Calculated properties

At the r2SCAN level, Sc4Pt3Zn in P4/mmm, no. 123 (+0.8% biaxial strain in the (001) plane) shows a (001) out-of-plane strain of -0.781 %.

At the r2SCAN level, TiCu2Ga5 in I4/mmm, no. 139 (-0.5% biaxial strain in the (001) plane) shows a (001) out-of-plane strain of 0.563 %.